Task: estimate the r²SCAN with HSE06 band edges result for La vacancy in La2WO6 (Pmn21) (site 2a at 0 0.04 0, in the growth that favours it most) (remark: further charges may be stable).
Answer: ΔH_f (E_F = E_VBM + E_g/2) 2.15 eV

Task: estimate the r²SCAN with HSE06 band edges result for a missing hydrogen atom in monoclinic BaHI3O9 (#14) (reservoirs: phases into which the host would decompose).
Answer: ΔH_f (E_F = E_VBM + E_g/2) -0.17 eV

Task: estimate the r²SCAN with HSE06 band edges result for a missing bismuth atom in tetragonal Bi4Ni4Hf3 (#121) (Wyckoff site 4e at 0, 0, 0.27, growth conditions giving the lowest defect formation energy) (remark: further charges may be stable).
Answer: ΔH_f (E_F = E_VBM + E_g/2) 4.27 eV

Q: What does r²SCAN with HSE06 band edges give for a substitutional chromium impurity at the molybdenum site in monoclinic Mo2YSbO9 (#15) (at (0.25, 0.19, 0.7), Wyckoff 8f, defect E_form minimized over allowed chemical potentials) (remark: further charges may be stable)?
A: The ΔH_f (E_F = E_VBM + E_g/2) is 1.89 eV.

Task: estimate the r²SCAN+rVV10 with HSE06 band edges result for interstitial H in Mg2TeS (P3m1) (in the growth that favours it most).
Answer: ΔH_f (E_F = E_VBM + E_g/2) 1.87 eV

Q: What does r²SCAN with HSE06 band edges give for O vacancy in MgAl2O4 (Cmcm) (site 8f at 0 0.27 0.61, in the growth that favours it most) (remark: further charges may be stable)?
A: The ΔH_f (E_F = E_VBM + E_g/2) is 1.33 eV.

Q: What does r²SCAN with HSE06 band edges give for a substitutional nitrogen impurity at the sulfur site in monoclinic FePS (#14) (in the growth regime where the defect forms most readily)?
A: The ΔH_f (E_F = E_VBM + E_g/2) is 2.71 eV.

Q: What does r²SCAN with HSE06 band edges give for Mg on Cu's site in MgCuAs (P4/nmm) (in the growth that favours it most) (remark: further charges may be stable)?
A: The ΔH_f (E_F = E_VBM + E_g/2) is 1.23 eV.

Q: What does r²SCAN with HSE06 band edges give for a hydrogen interstitial in hexagonal Al2CuAgO4 (#187) (in the growth regime where the defect forms most readily)?
A: The ΔH_f (E_F = E_VBM + E_g/2) is 1.99 eV.

Task: estimate the r²SCAN+rVV10 with HSE06 band edges result for interstitial selenium in trigonal ordered CdSe0.5S0.5 (#156) (in the growth regime where the defect forms most readily).
Answer: ΔH_f (E_F = E_VBM + E_g/2) 1.53 eV

Q: What does r²SCAN with HSE06 band edges give for a substitutional praseodymium impurity at the calcium site in aragonite CaCO3 (in the growth regime where the defect forms most readily) (remark: further charges may be stable)?
A: The ΔH_f (E_F = E_VBM + E_g/2) is 0.06 eV.

Q: What does r²SCAN with HSE06 band edges give for a substitutional magnesium impurity at the yttrium site in tetragonal Zn2YLaAs2O2 (#99) (in the growth regime where the defect forms most readily)?
A: The ΔH_f (E_F = E_VBM + E_g/2) is 0.95 eV.